Calculated properties

Crystal & Space group & Theory & Result \\
\hline
trigonal TlPdInCl$_6$ & P312, trigonal & r2SCAN+rVV10 & energy offset ΔE to the next same-spin valence band 0.07 eV \\
trigonal NaAgOsBr$_6$ & P$\bar{3}$1c, trigonal & r2SCAN+rVV10 & energy offset ΔE to the next same-spin valence band 0.32 eV \\
Rb4CeTb3S8 & R-3m & r2SCAN+rVV10 & energy offset ΔE to the next same-spin valence band 2.01 eV; separation of the valence-band edges of the two spin channels 1.98 eV \\
Ni2(dobdc) (C$_8$H$_2$Ni$_2$O$_6$) & - & r2SCAN+rVV10 & energy offset ΔE to the next same-spin valence band 0.01 eV \\
FrAgPuSe3 & Cmcm & r2SCAN+rVV10 & energy offset ΔE to the next same-spin valence band 0.18 eV \\
monoclinic K$_3$Li$_2$AuF$_9$ & C2/m, monoclinic & DFT (r2SCAN) & energy offset ΔE to the next same-spin valence band 0.51 eV \\
monoclinic Cs$_7$Fe$_4$Te$_8$ & Cc, monoclinic & r2SCAN+rVV10 & energy offset ΔE to the next same-spin valence band 0.01 eV \\
monoclinic C$_2$H$_5$FeN$_2$O$_2$S & P2$_1$/c, monoclinic & r2SCAN+rVV10 & energy offset ΔE to the next same-spin valence band 0.00 eV \\
Mg2NiO3 & C2/m & r2SCAN+U & energy offset ΔE to the next same-spin valence band 0.00 eV \\
BaPbMnS3 & Cmcm & r2SCAN+rVV10 & energy offset ΔE to the next same-spin valence band 0.10 eV \\
hexagonal RaSrMn$_2$O$_6$ & P6$_3$/mmc, hexagonal & r2SCAN+U & energy offset ΔE to the next same-spin valence band 0.05 eV \\
monoclinic Na$_3$Tl$_2$NiO$_6$ & C2/m, monoclinic & r2SCAN+U & energy offset ΔE to the next same-spin valence band 0.31 eV \\